Simulation summary

Compound; Symmetry; System; Method; Calculated electronic band gap [eV]
Mg2SeTe; R3m; -2.4% biaxial strain in the (0001) plane; HSE06; 2.5
RuCuTeO6; C2/c; -; HSE06; 1.0